Computed values

BaBiCuF<sub>7</sub> in P-1, #2
functional: r²SCAN
unit cell volume: 299.0 Å³
number of atoms in the cell: 20
volume per atom: 14.95 Å³

MgSnPBi in I2<sub>1</sub>2<sub>1</sub>2<sub>1</sub>, #24
functional: HSE06
unit cell volume (16 atoms): 483.4 Å³

In<sub>2</sub>GeS in I-42d, #122
functional: PET-OMAD-S (machine-learned potential)
unit cell volume: 440.9 Å³
number of formula units Z: 4

CoAg<sub>2</sub>Cu in P4/mmm, #123
functional: HSE06
unit cell volume: 60.60 Å³
number of atoms in the cell: 4

In<sub>3</sub>Al<sub>4</sub>P<sub>4</sub>As<sub>3</sub> in R3m, #160
functional: r²SCAN
unit cell volume (hexagonal axes): 996.0 Å³
number of atoms in the cell: 42
volume per atom: 23.71 Å³

YAu<sub>2</sub>In<sub>2</sub> in I4/mmm, #139
functional: PBEsol
unit cell volume: 221.9 Å³
number of formula units Z: 2
volume per atom: 22.19 Å³

V<sub>6</sub>WMn in Cmmm, #65
functional: PBEsol
unit cell volume (Z = 2): 206.4 Å³

CrSn<sub>15</sub>O<sub>32</sub> in Fmmm, #69
functional: B3LYP
unit cell volume: 2339 Å³
number of atoms in the cell: 192